First-principles data

r²SCAN with HSE06 band edges gives Hf/InGaAs2(110) (remark: this method failed a lab check: a barrier's change between two contacts on one III–V crystal; this method failed a lab check: a barrier's change between two nitrides or other such compounds on Si or Ge) a Schottky barrier height for electrons of -0.05 eV and a Schottky barrier height for holes of 0.57 eV.
r²SCAN + spin-orbit coupling predicts that electrons in La3AuSnS7 (P63) has a Seebeck coefficient α for a doping density of 1e+18/cm³ at 300 K of -634 uV/K, a Seebeck coefficient α for a doping density of 1e+19/cm³ at 300 K of -436 uV/K, a Seebeck coefficient α for a doping density of 1e+20/cm³ at 300 K of -245 uV/K and a Seebeck coefficient α for a doping density of 1e+21/cm³ at 300 K of -70 uV/K.
HSE06 gives monoclinic ZrTa2C (C2/m, no. 12) a computed bandgap energy of 0.00 eV.
r2SCAN gives the crystalline Mo3AlN4/ZrO2 interface, with 4.5 interfacial O atoms per nm² (remark: a learned potential made the glass; this method failed its lab check) a WF_eff of 4.698 eV.
r²SCAN+U gives trigonal MnRhTeO6 (P-31c, no. 163) (T = 300 K) a cubic anharmonic force as a percentage of the harmonic force at classical thermal displacements of 14, a 100 × τ_4ph⁻¹/τ_total⁻¹ for heat-carrying modes of 3 and a percentage of κ_lat carried by phonon coherences of 3.
r2SCAN predicts that orthorhombic Sr5Ga6 (Cmmm, no. 65) has a stiffness coefficient c11 of 82.9 GPa, a stiffness coefficient c12 of 20.9 GPa, a stiffness coefficient c13 of 20.2 GPa, a stiffness coefficient c22 of 48.5 GPa, a stiffness coefficient c23 of 24.6 GPa and a stiffness coefficient c33 of 54.6 GPa.
r2SCAN gives orthorhombic CaAuIn (Pnma, no. 62) a modulus of rigidity (G) of 23.9 GPa, a Young's modulus of 63.9 GPa, a Poisson's ratio of 0.34, a volumetric mass density of 8.15 g/cc, a bulk modulus of elasticity of 63.9 GPa and an elastic anisotropy index Aᵁ of 0.73.
PBEsol+DMFT gives trigonal HfZrTiTe6 (P312, no. 149) a computed bandgap energy of 0.00 eV.
HSE06 + spin-orbit coupling predicts that electrons in NaPb2IO6 (P21/c) has a peak thermoelectric power factor per relaxation time at 300 K of 4.0 ×10¹⁰ W/(m K² s), a peak thermoelectric power factor per relaxation time at 600 K of 11 ×10¹⁰ W/(m K² s) and a peak thermoelectric power factor per relaxation time at 900 K of 18 ×10¹⁰ W/(m K² s).
HSE06 + spin-orbit coupling gives tetragonal CdIn2GeN4 (I-42m, no. 121) a S_undoped(900 K) of -507 uV/K.
r2SCAN predicts that hexagonal Sc3N2S (P63/mmc, no. 194) has a small-sphere absorption in water over the 400–700 nm range of 15 μm²/μm³ and a small-sphere absorption in water over the 700–1350 nm range of 14 μm²/μm³.
r2SCAN gives orthorhombic SrPtP2O7 (Imma, no. 74) an effective mass of electrons of 4.60 mₑ.
r²SCAN+rVV10 with HSE06 band edges gives the hydrogen interstitial in stannite-type Cu2HgSiTe4 (under the most favorable growth conditions for the defect) a defect formation energy at mid-gap of 1.74 eV.
r2SCAN predicts that trigonal Zr5Al3C7 (P3m1, no. 156) has a volumetric mass density of 5.51 g/cc, an E_hull (compound itself excluded from the hull) of 22 meV/atom, a cohesive energy per atom of 6.92 eV per atom and a DOS at the Fermi level of 0.07 per eV per atom.
r²SCAN+rVV10 gives triclinic trifluorophenylboronic acid (P-1, no. 2) a stiffness coefficient c44 of 8.1 GPa, a stiffness coefficient c55 of 13.0 GPa, a stiffness coefficient c66 of 9.1 GPa, a stiffness coefficient c14 of -1.8 GPa, a stiffness coefficient c15 of 3.1 GPa and a stiffness coefficient c16 of -2.3 GPa.
r2SCAN gives monoclinic Ag2Zn5 (C2/m, no. 12) an Ag 4d projected DOS at the Fermi level (states/eV per Ag atom) of 0.027 and a Zn 3d projected DOS at the Fermi level (states/eV per Zn atom) of 0.004.